Calculated properties

* simple cubic bismuth: r2SCAN+rVV10 (remark: metallic, and in good metals electrons carry most of the heat) bulk over shear modulus 1.42, longitudinal sound speed 3.11 km/s, transverse sound speed 1.88 km/s, mean sound speed 2.08 km/s, Debye temperature 191 K, minimum lattice thermal conductivity 0.36 W/(m K); vs experiment: Bi (R-3m): longitudinal speed of sound = 2.18 km/s (bulk (plate) velocity), transverse speed of sound = 1.1 km/s (293 K, isotropic solid), Debye temperature = 117 K (calorimetric, low temperature)
* MnPd4Ag3 (I4/mmm): r²SCAN (remark: metallic, and in good metals electrons carry most of the heat) bulk over shear modulus 3.41, longitudinal sound speed 4.25 km/s, transverse sound speed 1.95 km/s, mean sound speed 2.20 km/s, Debye temperature 261 K, minimum lattice thermal conductivity 0.72 W/(m K)